DFT results

Within r²SCAN+rVV10, C18H10O3S3 (space group P-1) is found to have a mean atomic volume of 10.8 Å3/atom.